Computed values

We ran DFT (r2SCAN) on Rb<sub>2</sub>SiAs<sub>2</sub> (Ibam) and found that its net magnetic moment is 0.00 μB per formula unit. When CsNdS<sub>2</sub> (R-3m) is calculated with r2SCAN+SOC (remark: other calculations of this phase find no net moment), the magnetic moment is 2.98 μB/formula unit. When La<sub>2</sub>RuAlO<sub>6</sub> (P4/mmm) is calculated with DFT-PBE (remark: doubtful), the total magnetic moment is 0.00 μB per formula unit. We ran DFT (r2SCAN) on Cu5AlO4 (P-3m1) and found that its magnetic moment is 0.00 μB/formula unit. We ran DFT (r2SCAN) on ScCoAl5 (I4/mmm) and found that its magnetic moment is 0.00 μB/formula unit. When MgMnFeS<sub>3</sub> (Pnma) is calculated with r2SCAN+rVV10, the total magnetic moment is 0.00 μB per formula unit. When SrInRuO5 (P-1) is calculated with DFT (r2SCAN), the magnetic moment is 0.00 μB per formula unit. When titanium diselenide (TiSe<sub>2</sub>) (Fd-3m) is calculated with DFT (r2SCAN), the magnetic moment per formula unit is 0.00 μB. When Rb<sub>2</sub>NbVO<sub>2</sub>I<sub>8</sub> (P-1) is calculated with HSE06+D3(BJ) (remark: another spin order may be lower), the magnetic moment is 0.89 μB per formula unit. We ran DFT (r2SCAN) on Na<sub>2</sub>Cu<sub>11</sub>Au<sub>6</sub> (R-3m) and found that its magnetic moment is 0.00 μB/formula unit. We ran DFT (r2SCAN) on Na2ZnCoF7 (Ima2) and found that its net moment per formula unit is 0.00 μB. When ZrSnO<sub>4</sub> (Pnc2) is calculated with DFT (r2SCAN), the magnetic moment is 0.00 μB per formula unit. When LaCoInO<sub>5</sub> (P-1) is calculated with r2SCAN+U, the total magnetic moment per formula unit is 0.00 μB. When Rb<sub>2</sub>Au<sub>3</sub>Tl (Pmma) is calculated with r2SCAN+rVV10, the magnetic moment is 0.00 μB/formula unit. When TlPO4 (Cmcm) is calculated with r2SCAN+rVV10, the net moment is 0.00 μB/formula unit. When nickel pyrovanadate (Ni<sub>2</sub>V<sub>2</sub>O<sub>7</sub>) (C2/m) is calculated with DFT (r2SCAN) (remark: other calculations of this phase find no net moment), the magnetic moment is 4.00 μB/formula unit. When Na<sub>18</sub>PdO<sub>8</sub> (P-31m) is calculated with DFT (r2SCAN), the net magnetic moment is 0.00 μB/formula unit. We ran hybrid DFT (HSE06) on full-Heusler Co<sub>2</sub>FeSi and found that its net moment per formula unit is 6.0 μB. When Sr<sub>2</sub>YUO<sub>6</sub> (P2<sub>1</sub>/c) is calculated with r2SCAN+U (remark: the magnetic order is undecided), the total magnetic moment is 1.0 μB per formula unit. When Cu3Au-type NiPt<sub>3</sub> is calculated with DFT (r2SCAN) (remark: doubtful; other calculations of this phase find no net moment), the total spin moment is 1.79 μB/formula unit. When AgCuIn2S4 (Pc) is calculated with DFT (r2SCAN), the total spin moment is 0.00 μB/formula unit. When Ba<sub>2</sub>InVO<sub>6</sub> (P-3m1) is calculated with PBE+U, the total spin moment is 0.00 μB/formula unit. We ran DFT (r2SCAN) on Ag2Li2RbBr5 (No. 5) and found that its total magnetic moment is 0.00 μB per formula unit. We ran r2SCAN+rVV10 on B2 PdAl and found that its net magnetic moment is 0.00 μB/formula unit.